Simulation summary

r2SCAN+rVV10 gives C18H24CuN2O12 [P-1] a splitting between the top valence band and the next same-spin band of 0.58 eV and an energy spacing ΔE between the α- and β-spin valence-band tops of 0.06 eV.

r2SCAN+U+rVV10 predicts that VPbK2Cl8 [P2/m] has a splitting between the top valence band and the next same-spin band of 0.08 eV.

r2SCAN predicts that Ba2ScPuO6 [P-1] has a splitting between the top valence band and the next same-spin band of 0.09 eV.

r2SCAN gives Rh2MnK2S6 [C2/m] a splitting between the top valence band and the next same-spin band of 0.00 eV.

r2SCAN+rVV10 predicts that MnFrSe2 [C2/c] has a splitting between the top valence band and the next same-spin band of 0.02 eV.

r2SCAN+U predicts that MnSO4Cl [C2/c] has a splitting between the top valence band and the next same-spin band of 0.01 eV.

r2SCAN+rVV10 predicts that PuEr2Cs2S6 [C2/m] has a splitting between the top valence band and the next same-spin band of 0.27 eV.

r2SCAN+U predicts that bastnäsite (cerium fluorocarbonate) has a splitting between the top valence band and the next same-spin band of 0.00 eV and an energy spacing ΔE between the α- and β-spin valence-band tops of 1.92 eV.

r2SCAN+U predicts that RuNiLiNa3O6 [C2] has a splitting between the top valence band and the next same-spin band of 0.00 eV.

r2SCAN+U gives Mn3Zn2MgO8 [P1] a splitting between the top valence band and the next same-spin band of 0.06 eV.

r2SCAN+rVV10 gives CeRbTe4 [P4/nbm] a splitting between the top valence band and the next same-spin band of 0.00 eV.

r2SCAN+rVV10 gives Cu2NaRb3Cl8 [C2/m] a splitting between the top valence band and the next same-spin band of 0.00 eV.

r2SCAN+U gives FeNa4KO4 [Pbca] a splitting between the top valence band and the next same-spin band of 0.00 eV.

r2SCAN gives FeU2S5 [C2/c] a splitting between the top valence band and the next same-spin band of 0.03 eV.

r2SCAN+rVV10 gives Cr2Tl2GeSe6 [C2/m] a splitting between the top valence band and the next same-spin band of 0.08 eV.

r2SCAN+U gives Ag2NiF8 [P21/c] a splitting between the top valence band and the next same-spin band of 0.05 eV.